{"compound": "BaGa₂As₂", "space_group": "R3̄m", "method": "PBEsol", "volume of the unit cell (hexagonal axes) [Å³]": 382.7, "number of atoms in the cell": 15}
{"compound": "WCu₂Co", "space_group": "R3̄m", "method": "PET-OMat-S (machine-learned potential)", "volume of the unit cell (hexagonal axes) [Å³]": 157.3, "number of formula units Z": 3, "volume per atom [Å³]": 13.11}
{"compound": "Fr3NaBr4", "space_group": "Cmmm", "method": "r²SCAN+rVV10", "volume of the unit cell (Z = 2) [Å³]": 704.0, "volume per atom [Å³]": 44.00}
{"compound": "SrNi₃Rh₃As₄", "space_group": "P6̄m2", "method": "LDA", "volume of the unit cell [Å³]": 156.8, "number of atoms in the cell": 11, "volume per atom [Å³]": 14.25}
{"compound": "InGaAlSb₃", "space_group": "Cc", "method": "HISS", "volume of the unit cell [Å³]": 730.5, "number of formula units Z": 4, "volume per atom [Å³]": 30.44}
{"compound": "Pt₈Sn", "space_group": "I4/mmm", "method": "PET-MAD-S 1.6 (machine-learned potential)", "volume of the unit cell (18 atoms) [Å³]": 283.7, "volume per atom [Å³]": 15.76}
{"compound": "K₄Ni₃ZnF₁₂", "space_group": "Im3̄m", "method": "PBE+U", "volume of the unit cell [Å³]": 544.0, "number of formula units Z": 2}
{"compound": "ordered MgHf₀.₅Zr₀.₅O₃", "space_group": "P4/mmm", "method": "PBE", "remark": "doubtful: the cell isn't fully relaxed", "volume of the unit cell [Å³]": 136.3, "number of atoms in the cell": 10, "volume per atom [Å³]": 13.63}
{"compound": "SrMnGe", "space_group": "P4/nmm", "method": "SevenNet-0 (machine-learned potential)", "volume of the unit cell (Z = 2) [Å³]": 161.2, "volume per atom [Å³]": 26.87}
{"compound": "LiSmSn", "space_group": "P6₃mc", "method": "r2SCAN", "volume of the unit cell [Å³]": 584.4, "number of atoms in the cell": 24, "volume per atom [Å³]": 24.35}
{"compound": "ScMg₃Au₁₂", "space_group": "P4/mmm", "method": "r2SCAN", "volume of the unit cell [Å³]": 280.8, "number of formula units Z": 1}
{"compound": "paraguanajuatite (dibismuth triselenide)", "method": "PET-OMAD-S+D3(BJ) (machine-learned potential)", "volume of the unit cell (hexagonal axes, Z = 3) [Å³]": 398.5}
{"compound": "TaPt₂Ni", "space_group": "Pmmn", "method": "PBEsol", "volume of the unit cell (8 atoms) [Å³]": 114.3}
{"compound": "AgAuCdSiS4", "space_group": "I-4", "method": "r²SCAN0", "volume of the unit cell (Z = 2) [Å³]": 350.6}
{"compound": "Ta5NbC6", "space_group": "C2/m", "method": "r2SCAN", "volume of the unit cell [Å³]": 268.0, "number of atoms in the cell": 24, "volume per atom [Å³]": 11.17}
{"compound": "ordered MgSi₀.₅Ge₀.₅O₃", "space_group": "Cm", "method": "rigid-ion Morse (force field)", "volume of the unit cell (20 atoms) [Å³]": 197.9}
{"compound": "thallous formate (TlHCO₂)", "space_group": "C2/c", "method": "r2SCAN", "volume of the unit cell (Z = 4) [Å³]": 340.2}
{"compound": "Pb₂BiTaO₆", "space_group": "C2/m", "method": "MACE-MPA-0 (machine-learned potential)", "volume of the unit cell [Å³]": 309.9, "number of formula units Z": 2}
{"compound": "CuZnAl₂GeSi₂BN₈", "space_group": "Pc", "method": "HSE06", "volume of the unit cell (32 atoms) [Å³]": 309.4}
{"compound": "CoFePtNi", "space_group": "Pmmm", "method": "PBE", "volume of the unit cell [Å³]": 49.79, "number of formula units Z": 1, "volume per atom [Å³]": 12.45}
{"compound": "TiTa2Nb2C4", "space_group": "Cm", "method": "PBEsol", "volume of the unit cell [Å³]": 214.7, "number of atoms in the cell": 18}
{"compound": "NbMoAl6", "space_group": "P4/mmm", "method": "PBEsol", "volume of the unit cell [Å³]": 121.9, "number of atoms in the cell": 8}
{"compound": "LaAg₃Zn₂", "space_group": "P6/mmm", "method": "PBEsol", "volume of the unit cell (Z = 1) [Å³]": 116.1, "volume per atom [Å³]": 19.35}
{"compound": "ordered Mg₀.₅Zn₁.₅Ag", "space_group": "P6/mmm", "method": "HISS+SOC", "volume of the unit cell [Å³]": 105.3, "number of atoms in the cell": 6, "volume per atom [Å³]": 17.55}
{"compound": "HfNb₂Si₆", "space_group": "C222", "method": "AM05", "volume of the unit cell [Å³]": 264.5, "number of atoms in the cell": 18}
{"compound": "Hg₂Cd₃S₄Se", "space_group": "R3m", "method": "vdW-DF2", "volume of the unit cell (hexagonal axes) [Å³]": 885.5, "number of formula units Z": 3, "volume per atom [Å³]": 29.52}
{"compound": "Cd₂HgTe₃", "space_group": "Imm2", "method": "PBEsol", "volume of the unit cell (12 atoms) [Å³]": 411.2}
{"compound": "LuHfPO₂", "space_group": "P3m1", "method": "r²SCAN+rVV10", "volume of the unit cell [Å³]": 72.85, "number of atoms in the cell": 5}
{"compound": "SrCa3Pt2Cu2Al8", "space_group": "Cm", "method": "HSE06", "volume of the unit cell [Å³]": 647.8, "number of formula units Z": 2}
{"compound": "TaVSn", "space_group": "Cmcm", "method": "r2SCAN", "volume of the unit cell [Å³]": 212.9, "number of formula units Z": 4, "volume per atom [Å³]": 17.74}
{"compound": "ScWO₄", "space_group": "Cm", "method": "r²SCAN+U", "volume of the unit cell (Z = 4) [Å³]": 281.8}
{"compound": "Rb2Te3O7", "space_group": "P-1", "method": "r2SCAN", "volume of the unit cell (24 atoms) [Å³]": 466.3}